We ran PET-OMat-S (machine-learned potential) on RhFeP2 (space group #11) and found that its cell volume is 101.0 Å³, its number of atoms in the cell is 8 and its volume per atom is 12.63 Å³.
We ran GGA-PBE on BaCaF4 (space group #166) and found that its volume of the conventional unit cell (hexagonal axes) is 309.9 Å³, its number of formula units Z is 3 and its volume per atom is 17.22 Å³.
When ruthenium dioxide (space group #60) is calculated with r²SCAN, the unit-cell volume is 124.1 Å³, the number of formula units Z is 4 and the volume per atom is 10.34 Å³.
When ScZrRu (space group #46) is calculated with r²SCAN, the unit-cell volume is 239.8 Å³ and the number of atoms in the cell is 12.
When silicon carbide (space group #166) is calculated with PET-OMAD-S (machine-learned potential), the unit-cell volume (hexagonal axes) is 130.4 Å³ and the number of atoms in the cell is 12.
When TaWS2Se2 (space group #156) is calculated with rVV10, the unit cell volume is 124.3 Å³, the number of formula units Z is 1 and the volume per atom is 20.72 Å³.
We ran r²SCAN on Sr2HfPbO6 (space group #123) and found that its conventional cell volume is 145.0 Å³ and its number of formula units Z is 1.
We ran GGA-PBEsol on Ti3Si (space group #139) and found that its unit cell volume (8 atoms) is 121.8 Å³ and its volume per atom is 15.22 Å³.
When IrHgS4 (space group #10) is calculated with SevenNet-0 (machine-learned potential), the unit cell volume is 120.8 Å³ and the number of formula units Z is 1.
We ran GGA-PBEsol on IrCu (space group C2/m) and found that its unit-cell volume is 155.2 Å³, its number of formula units Z is 6 and its volume per atom is 12.94 Å³.
We ran PBEsol+SOC on calcium polonide (space group #225) and found that its unit-cell volume (8 atoms) is 270.7 Å³.
We ran r²SCAN on IrAlSi (space group #31) and found that its unit-cell volume is 172.1 Å³ and its number of atoms in the cell is 12.
We ran r²SCAN on Ti2PSn (space group #194) and found that its unit cell volume (Z = 2) is 144.1 Å³.
When SrSbAsO6 (space group #163) is calculated with SevenNet-l3i5 (machine-learned potential), the unit cell volume (Z = 2) is 252.4 Å³.
We ran r²SCAN on β-barium tetraborate and found that its unit cell volume (Z = 4) is 426.7 Å³.
When β-SbO2 (space group C2/c) is calculated with r2SCANh, the volume of the unit cell is 306.0 Å³, the number of atoms in the cell is 24 and the volume per atom is 12.75 Å³.
We ran SevenNet-l3i5 (machine-learned potential) on VNi (space group #51) and found that its unit cell volume is 46.92 Å³, its number of formula units Z is 2 and its volume per atom is 11.73 Å³.
We ran rVV10 on C10H18Br2N4Te2Sn (space group #2) and found that its cell volume (37 atoms) is 452.5 Å³.
When CsRb2KS2 (space group #115) is calculated with SCAN+rVV10, the cell volume is 231.1 Å³, the number of formula units Z is 1 and the volume per atom is 38.52 Å³.
When Pb2SnBr6 (space group #166) is calculated with vdW-DF-cx, the conventional cell volume (hexagonal axes) is 937.7 Å³, the number of atoms in the cell is 27 and the volume per atom is 34.73 Å³.
When WVC2 (space group #25) is calculated with PET-OMat-S (machine-learned potential), the unit-cell volume (4 atoms) is 39.61 Å³ and the volume per atom is 9.903 Å³.
We ran r²SCAN on RbAl9Ti2O18 (space group P-3m1) and found that its cell volume V (Z = 1) is 360.9 Å³ and its volume per atom is 12.03 Å³.
We ran HSE on Cd2ZnSSe2 (space group #156) and found that its unit cell volume is 154.9 Å³ and its number of atoms in the cell is 6.
We ran optB88-vdW on CsRbV2P4 (space group F-43m) and found that its volume of the conventional unit cell is 1049 Å³ and its number of atoms in the cell is 32.